Task: estimate the r²SCAN result for LaAu$_{8}$Zn$_{4}$ intermetallic [I4/mmm].
Answer: V/N 17.8 Å^3/atom

Q: What does r²SCAN give for MgRuO4F [C2/m]?
A: The ΔE$_{f}$ is -1.64 eV/atom.

Task: estimate the r²SCAN with spin–orbit coupling result for the bismuth oxide Bi$_{3}$O$_{5}$ [P$\bar{1}$].
Answer: SOC-induced valence-band spin splitting 0.00 meV, valence-band spin-splitting strength α$_{v}$ 0.00 eV Å, magnitude of the conduction-band spin splitting 0.00 meV and CB spin-splitting coefficient α 0.00 eV Å

Task: estimate the r²SCAN result for CaSnO3 [R-3c].
Answer: Sn–O nearest-neighbor distance 2.05 angstrom and Ca–O nearest-neighbor distance 2.30 angstrom

Task: estimate the r²SCAN result for the zirconium niobium aluminum carbide Zr$_{3}$NbAl$_{2}$C$_{2}$ [P3m1].
Answer: a 3.258 angstrom, lattice parameter c 14.42 angstrom, density 5.569 g cm⁻³, average nearest-neighbor distance 2.439 angstrom, shortest C–neighbor distance in the first coordination shell 2.220 angstrom and maximum first-shell C–neighbour separation r$_{max}$ 2.293 angstrom

Task: estimate the r²SCAN result for O8 Rb1 Sc1 Se2 [P$\bar{3}$].
Answer: magnitude of the Sc quadrupole coupling constant 4.30 MHz, highest nuclear quadrupole resonance frequency of scandium 0.920 MHz, electric field gradient V$_{zz}$ at Se -6.74 ×10²¹ V/m² and asymmetry parameter of the electric field gradient at Se 0.00

Q: What does HSE06 give for the (Nb$_\text{Ti}$–Mg$_\text{Ti}$) defect complex in rutile (TiO$_{2}$) (remark: sensitive to the host's soft mode; the host may rearrange around Mg_Ti–Nb_Ti(+1); shallow levels aren't counted)?
A: The upper limit of the stable charge-state range is 1 e.

Q: What does HSE06 give for the (110) surface of SnSeTe [Pnma] (7.8 Å film)?
A: The N(E) within ~0.2 eV of E$_{F}$ is 0.321 states/eV per atom.